| compound | symmetry | functional | result |
|---|---|---|---|
| CdPSe₃ | No. 148 | r2SCAN+D3(BJ) | volume of the conventional unit cell (hexagonal axes, Z = 6) 740.5 Å³ |
| HgCd₅S₃Se₃ | No. 156 | LDA | unit cell volume 305.7 Å³; number of atoms in the cell 12 |
| cubic BaPbO3 | Pm-3m | r²SCAN | unit cell volume (Z = 1) 79.05 Å³ |
| RbLi₂ScAs₂ | No. 164 | r²SCAN | volume of the unit cell (6 atoms) 135.0 Å³ |